Calculations on a (010)-oriented surface of monoclinic Si5CGe4 (Cm) (5.6 Å film) with r²SCAN (remark: doubtful: it includes the strain energy of another functional's geometry) yield a surface energy of 1.26 J/m². With r2SCAN+rVV10, we obtain for the Ba2NF(0001) (R-3m)/ZrSiO4(100) (I4_1/amd) interface a work of separation of 1.14 J/m², a shortest distance across of 2.03 Å and an interface dipole of -0.948 eV. Calculations on orthorhombic Mg5TiIn2 intermetallic (Amm2) with r²SCAN yield an electrons per atom (filled shells, Ti 3d) of 3.1, a band centre from the Fermi level (filled shells, Ti 3d) of -1.00 eV, an electrons per atom (filled shells, In 5s) of 1.6, a band centre from the Fermi level (filled shells, In 5s) of -5.84 eV, an electrons per atom (filled shells, In 5p) of 3.5 and a band centre from the Fermi level (filled shells, In 5p) of -2.52 eV. With r2SCAN+rVV10, we obtain for monoclinic potassium uranium telluride (K2UTe3) (C2/m) a bulk over shear modulus of 1.75, a longitudinal sound speed of 2.94 km/s, a transverse sound speed of 1.68 km/s, a mean sound speed of 1.86 km/s, a Debye temperature of 166 K and a minimum lattice thermal conductivity of 0.31 W/(m K). Calculations on the (001) surface of Sr2Cu3O4Cl2 (I4/mmm) (ending in half a plane of Cl over Sr) with r²SCAN yield a moment within spheres of topmost atoms (Cu) of 0.57 μB. With r2SCAN+U, with HSE06's ε∞, we obtain for monoclinic strontium copper iron oxide (Sr7Cu16FeO24) (Cm) a static dielectric constant of 9.9. Calculations on tetragonal cesium beryllium phosphide (CsBeP) (P4/nmm) with r2SCAN+rVV10 yield a unscreened plasma energy of free electrons of 1.22 eV, a least unscreened plasma energy over polarisations of 0.66 eV, a lowest plasmon of 9.11 eV, a sunlight absorbed by an opaque piece of 80 %, a daylight through a 10 nm film of 76 % and a width of hyperbolic range of 0.00 eV. Calculations on monoclinic Zr2AlSn intermetallic (P2_1/m) with r²SCAN yield an elastic constant (C11) of 216 GPa, an elastic constant (C12) of 56.5 GPa, an elastic constant (C13) of 81.6 GPa, an elastic constant (C22) of 190 GPa, an elastic constant (C23) of 84.3 GPa and an elastic constant (C33) of 144 GPa. Calculations on orthorhombic Sc5PS4 (Immm) with r²SCAN yield a unscreened plasma energy of free electrons of 5.75 eV, a least unscreened plasma energy over polarisations of 5.58 eV, a lowest plasmon of 2.26 eV, a width of clear window above plasmon of 0.00 eV, a plasmonic quality −ε1/ε2 at 633 nm of 1.1 and a sunlight absorbed by an opaque piece of 38 %. With r²SCAN, we obtain for orthorhombic Ti12NiGa3 intermetallic (Pmmm) a magnetic moment of 0.00 μB per atom. Calculations on orthorhombic lanthanum cobalt aluminum carbide (La2Co2AlC) (Immm) with r²SCAN yield a magnetic moment of 0.00 μB per atom. Calculations on CsGa(SeO3)2 (C2/m) with r2SCAN + spin-orbit coupling yield a r2SCAN gap with the coupling of 4.71 eV. Calculations on rhombohedral potassium titanium sulfide (KTi3S6) (R-3) with r²SCAN yield a volume of 24.3 Å³ per atom. Calculations on monoclinic SnPtS2Se2 (C2/m) with r2SCAN+D3(BJ) yield a lowest optical phonon at the zone centre (negative if imaginary) of 87.39 cm⁻¹. With r²SCAN, we obtain for BaCaCO3F2 (P63/mmc) a hole mass (harmonic mean over directions) of 1.338 m_e. With r²SCAN, we obtain for monoclinic nickel palladium silicide (NiPdSi2) (P2_1/m) a shear modulus of 73 GPa and a Young's modulus of 191 GPa. With r2SCAN with HSE06 band edges, we obtain for VSi2 on CdZnTe2(001) (remark: this method failed a lab check: a barrier's change between two contacts on one III–V crystal; this method failed a lab check: a barrier's change between two nitrides or other such compounds on Si or Ge) an electron barrier of 0.943 eV and a hole barrier of 0.534 eV. Calculations on tetragonal Pt2VGa intermetallic (I4/mmm) with r²SCAN yield a shear modulus of 84.7 GPa and a Young's modulus of 224 GPa. With r²SCAN, we obtain for the amorphous Si0.7Ta0.3O2.15/AlGaAs2 heterojunction (remark: a learned potential made the glass; this method failed its lab check) an insulator density of 3.648 g/cm³ and an insulator's optical permittivity of 2.543. With r²SCAN, we obtain for a dilute P solute in L12 ScAl3 (Pm-3m) (remark: it replaces Al; with a chemical potential of -0.33 eV for the replaced atom) a heat of solution from its element of 0.06 eV. With r²SCAN, we obtain for cubic TiNbMn2 intermetallic (Fm-3m) a shear modulus of 77.4 GPa, a Young's modulus of 204 GPa, a Poisson ratio of 0.32, a density of 7.60 g/cm³, a hydrostatic bulk modulus of 185 GPa and a universal anisotropy index of 0.94. Calculations on YAgSe2 (P-421m) with GW (G0W0 from r2SCAN) yield a calculated band gap of 1.89 eV. Calculations on AgV2(PO4)3 (R-3c) with HSE06 yield a calculated band gap of 2.42 eV. With r2SCAN+rVV10, we obtain for orthorhombic lanthanum zinc sulfide (La2ZnS4) (Pnma) (at 600 K) a median free path (heat carriers) of 24 nm, a median speed (heat carriers) of 1.9 km/s and a median lifetime (heat carriers) of 9.7 ps. With r²SCAN, we obtain for Ca2In6Sn (P-3m1) a field gradient Vzz (Ca) of 0.28 ×10²¹ V/m², a field gradient's asymmetry (Ca) of 0.00, a quadrupole coupling size (Ca) of 0.276 MHz, a highest NQR line (Ca) of 0.059 MHz, a field gradient Vzz (In) of 6.26 ×10²¹ V/m² and a field gradient's asymmetry (In) of 0.65. Calculations on orthorhombic Ca3PtCu intermetallic (Pmmn) with r²SCAN yield an interband ε2 (3 eV) of 6.1 and an interband ε2 (5 eV) of 4.7. Measurements on HoRh2 (Fd-3m) find a = 7.426 Å (C15 Cu2Mg type). Calculations on C15 HoRh2 with PBE yield a lattice constant a of 7.520 Å. With r2SCAN+rVV10, we obtain for the NbSb2(20-1) (C2/m)/SrMg2N2(10-11) (P-3m1) interface, fit 2 (remark: this method failed a lab check: work of separation) a work of separation of 0.768 J/m². With r2SCAN with HSE06 band edges, we obtain for Zn on the Cu site in kesterite Cu2ZnGeS4 (site 2a at 0 0 0, in the growth that favours it most) (remark: further charges may be stable) a formation energy with Fermi level in mid gap of 0.62 eV. Calculations on La3Ag4Si2 (C2/m) with r²SCAN yield a unscreened plasma energy of free electrons of 2.59 eV, a least unscreened plasma energy over polarisations of 1.86 eV, a lowest plasmon of 11.99 eV, a plasmonic quality −ε1/ε2 at 633 nm of 0.13, a sunlight absorbed by an opaque piece of 48 % and a daylight through a 10 nm film of 33 %. With r2SCAN+rVV10, we obtain for the YGe3(010) (Cmcm)/YSb(100) (Fm-3m) interface a shortest distance across of 2.74 Å and a contact potential of 0.845 eV. Calculations on Sn2Si3C4Ge (P3m1) (+1% uniaxial strain along [11-20]) with HSE06 yield a density of states within about 0.2 eV of the Fermi level of 0.079 states/eV per atom, an energy relative to the unstrained cell of 0.980 meV/atom and a uniaxial stress, positive in tension of 1.933 GPa.